First-principles data

Sc2IrAgGa4 in Amm2, #38 / r²SCAN / states at the Fermi level 0.39 per eV per atom
TiCr2Ni9 in P4/mmm, #123 / r²SCAN / states at the Fermi level 0.78 per eV per atom
Rh4Zn2GaSi in P4/mmm / r²SCAN / states at the Fermi level 0.17 per eV per atom
Y5Ir19Si12 in P-62m, #189 / r²SCAN / states at the Fermi level 0.25 per eV per atom
Y6Fe in Pnma, #62 / r²SCAN / states at the Fermi level 0.77 per eV per atom
Sc6Mg2N in Fm-3m, #225 / r²SCAN / states at the Fermi level 0.67 per eV per atom
NdRh4B4 in P4_2/nmc, #137 / r²SCAN / states at the Fermi level 0.52 per eV per atom
Sr2NiAs3 in Fmmm, #69 / r²SCAN / states at the Fermi level 0.46 per eV per atom